Simulation summary

Q: What does PET-OMAD-S (machine-learned potential) give for the Ru-Pd-Al-Ga compound Ru3Pd3Al5Ga (Cmm2)?
A: The unit cell volume is 324.8 Å³, the number of atoms in the cell is 24 and the volume per atom is 13.54 Å³.

Task: estimate the PET-MAD-S 1.6 (machine-learned potential) result for InCd2NaSe3S (Cm).
Answer: unit cell volume 457.3 Å³ and number of atoms in the cell 16

Task: estimate the r2SCAN+rVV10 result for β′-As2Te3.
Answer: conventional cell volume 1145 Å³, number of atoms in the cell 40 and volume per atom 28.62 Å³

Task: estimate the PET-MAD-S 1.6 (machine-learned potential) result for the Ti-Ta-Ru-Al compound TiTa2Ru4Al (P4/mmm).
Answer: volume of the unit cell 119.7 Å³ and number of atoms in the cell 8

Q: What does r2SCAN meta-GGA give for Ti3Al5 (Pmmm)?
A: The unit cell volume (8 atoms) is 126.6 Å³ and the volume per atom is 15.83 Å³.

Task: estimate the DFT-LDA result for tetradymite-type Sb2SeTe2 (R-3m).
Answer: unit cell volume (hexagonal axes) 436.3 Å³, number of formula units Z 3 and volume per atom 29.09 Å³

Q: What does optB86b-vdW give for the Lu-In compound Lu5In3 (P63/mcm)?
A: The volume of the conventional unit cell (16 atoms) is 421.4 Å³.

Task: estimate the r2SCAN meta-GGA result for the La-Cu-Zn compound La11Cu4Zn9 (Cmmm).
Answer: unit-cell volume 1173 Å³, number of formula units Z 2 and volume per atom 24.43 Å³

Task: estimate the DFT (PBEsol) result for CuZr (Pm-3m).
Answer: cell volume V (2 atoms) 33.60 Å³ and volume per atom 16.80 Å³

Task: estimate the SevenNet-0+D3(BJ) (machine-learned potential) result for rhombohedral Al4C3 (R-3m).
Answer: unit-cell volume (hexagonal axes, Z = 3) 239.1 Å³

Task: estimate the r2SCAN+rVV10 result for the Li-Rh compound LiRh (P-6m2).
Answer: conventional cell volume 25.98 Å³ and number of atoms in the cell 2

Task: estimate the r2SCAN meta-GGA result for BaMgAg2 (R-3m).
Answer: conventional cell volume (hexagonal axes) 343.6 Å³ and number of formula units Z 3